Mg4VN4 (P-1), (221) surface, ending in N over MgVN
functional: DFT (r2SCAN)
workfunction: 3.2 eV

GaMg3N(310) slab (Pm-3m)
functional: r²SCAN+rVV10
workfunction: 3.6 eV

SnPb5S6(010) slab (C2/m), d_slab = 6.2 Å
functional: hybrid DFT (HSE06)
remark: doubtful
workfunction: 3.8 eV

CuPd3Sc4(001) slab (P4/mmm), Sc termination above Pd, Sc, Pd, Sc and Cu
functional: DFT (r2SCAN)
workfunction: 3.6 eV

TaNiSi (Pnma), (210) surface, no spin
functional: DFT (r2SCAN)
workfunction: 4.6 eV

NbSeTe, sheet, two layers, turned 180°, Se over a hollow
functional: DFT (LDA)
remark: doubtful
workfunction: 5.3 eV

VTaB3(010) slab (Cmcm), V termination above B
functional: DFT (r2SCAN)
workfunction: 3.8 eV

Ag3Sb(010) slab (Pmm2), half a layer of AgSb termination above 2 Ag
functional: DFT (r2SCAN)
workfunction: 4.8 eV